According to r2SCAN meta-GGA, Mn2 S4 Ti1 (C2/m, monoclinic) (300 K) has a lattice thermal conductivity of 2.7 W/(m K), an isotopically pure lattice thermal conductivity of 2.7 W/(m K), a lattice thermal conductivity in 100 nm grains of 2.1 W/(m K), a lattice thermal diffusivity of 1.3 mm²/s, an isochoric heat capacity of 2.11 MJ/(m³ K) and a heat capacity weighted anharmonic linewidth percent of frequency of 3.6.
At the r2SCAN meta-GGA level, CaMg5P4 (P-3m1) (at 600 K) shows a lattice thermal conductivity of 1.6 W/(m K), an isotopically pure lattice thermal conductivity of 1.6 W/(m K), a lattice thermal conductivity in 100 nm grains of 1.4 W/(m K), a lattice thermal diffusivity of 0.80 mm²/s, an isochoric heat capacity of 1.96 MJ/(m³ K) and a heat capacity weighted anharmonic linewidth percent of frequency of 7.1.
At the r2SCAN+U level, Mn1 O8 Sb2 Sn1 (Cmmm, orthorhombic) (300 K) shows a lattice thermal conductivity (a) of 30 W/(m K), a lattice thermal conductivity (b) of 16 W/(m K) and a lattice thermal conductivity (c) of 30 W/(m K).
According to r2SCAN meta-GGA, O8 P2 Sr1 Ti1 (C2/c, monoclinic) (600 K) has a lattice thermal conductivity of 1.7 W/(m K), an isotopically pure lattice thermal conductivity of 1.7 W/(m K), a lattice thermal conductivity in 100 nm grains of 1.6 W/(m K), a lattice thermal diffusivity of 0.62 mm²/s, an isochoric heat capacity of 2.76 MJ/(m³ K) and a heat capacity weighted anharmonic linewidth percent of frequency of 5.1.
According to r2SCAN+rVV10, Be1 Te2 Zn1 (Pmn2<sub>1</sub>, orthorhombic) (600 K) has a lattice thermal conductivity (a) of 8.6 W/(m K), a lattice thermal conductivity (b) of 7.6 W/(m K) and a lattice thermal conductivity (c) of 7.6 W/(m K).
According to r2SCAN meta-GGA, Ca1 O5 Ti2 (Pbam, orthorhombic) (300 K) has a lattice thermal conductivity (a) of 2.4 W/(m K), a lattice thermal conductivity (b) of 4.2 W/(m K) and a lattice thermal conductivity (c) of 3.6 W/(m K).
According to r2SCAN meta-GGA, Ba1 Bi2 O6 (P-31m, trigonal) (600 K) has a lattice thermal conductivity of 2.1 W/(m K), an isotopically pure lattice thermal conductivity of 2.1 W/(m K), a lattice thermal conductivity in 100 nm grains of 1.8 W/(m K), a lattice thermal diffusivity of 0.94 mm²/s, an isochoric heat capacity of 2.23 MJ/(m³ K) and a heat capacity weighted anharmonic linewidth percent of frequency of 3.4.
According to r2SCAN+U, F6 Mn1 Pt1 (R-3, rhombohedral) (300 K) has a lattice thermal conductivity (a) of 5.5 W/(m K), a lattice thermal conductivity (b) of 5.5 W/(m K) and a lattice thermal conductivity (c) of 8.2 W/(m K).
At the r2SCAN meta-GGA level, Cu1 O8 P2 Sr2 (C2/m, monoclinic) (600 K) shows a lattice thermal conductivity (a) of 1.7 W/(m K), a lattice thermal conductivity (b) of 2.0 W/(m K) and a lattice thermal conductivity (c) of 1.4 W/(m K).
According to r2SCAN meta-GGA, Ba1 Ca3 F8 (Pm-3m, cubic) (300 K) has a lattice thermal conductivity of 2.5 W/(m K), an isotopically pure lattice thermal conductivity of 2.5 W/(m K), a lattice thermal conductivity in 100 nm grains of 2.0 W/(m K), a lattice thermal diffusivity of 0.99 mm²/s, an isochoric heat capacity of 2.48 MJ/(m³ K) and a heat capacity weighted anharmonic linewidth percent of frequency of 6.8.
At the r2SCAN+rVV10 level, As1 Au1 S1 (Pca2<sub>1</sub>, orthorhombic) (300 K) shows a lattice thermal conductivity (a) of 1.9 W/(m K), a lattice thermal conductivity (b) of 20 W/(m K) and a lattice thermal conductivity (c) of 17 W/(m K).
At the r2SCAN meta-GGA level, Hf1 La2 O5 (Pnma, orthorhombic) (300 K) shows a lattice thermal conductivity of 5.4 W/(m K), an isotopically pure lattice thermal conductivity of 5.4 W/(m K), a lattice thermal conductivity in 100 nm grains of 3.3 W/(m K), a lattice thermal diffusivity of 2.6 mm²/s, an isochoric heat capacity of 2.07 MJ/(m³ K) and a heat capacity weighted anharmonic linewidth percent of frequency of 2.4.
According to r2SCAN meta-GGA, Sr3DyRhO6 (R-3c) (at 600 K) has a lattice thermal conductivity of 2.8 W/(m K), an isotopically pure lattice thermal conductivity of 2.8 W/(m K), a lattice thermal conductivity in 100 nm grains of 2.3 W/(m K), a lattice thermal diffusivity of 0.99 mm²/s, an isochoric heat capacity of 2.78 MJ/(m³ K) and a heat capacity weighted anharmonic linewidth percent of frequency of 3.9.
At the r2SCAN+U level, As1 Li2 Ni3 O8 (R-3, rhombohedral) (300 K) shows a lattice thermal conductivity (a) of 21 W/(m K), a lattice thermal conductivity (b) of 21 W/(m K) and a lattice thermal conductivity (c) of 26 W/(m K).
According to r2SCAN+rVV10, B2 Se7 Tl2 (C2/c, monoclinic) (600 K) has a lattice thermal conductivity of 0.36 W/(m K), an isotopically pure lattice thermal conductivity of 0.36 W/(m K), a lattice thermal conductivity in 100 nm grains of 0.34 W/(m K), a lattice thermal diffusivity of 0.23 mm²/s, an isochoric heat capacity of 1.56 MJ/(m³ K) and a heat capacity weighted anharmonic linewidth percent of frequency of 7.2.
At the r2SCAN+rVV10 level, Ag1 Cd2 Ga1 Se4 (I-42m, tetragonal) (300 K) shows a lattice thermal conductivity of 1.6 W/(m K), an isotopically pure lattice thermal conductivity of 1.6 W/(m K), a lattice thermal conductivity in 100 nm grains of 0.98 W/(m K), a lattice thermal diffusivity of 1.0 mm²/s, an isochoric heat capacity of 1.50 MJ/(m³ K) and a heat capacity weighted anharmonic linewidth percent of frequency of 3.8.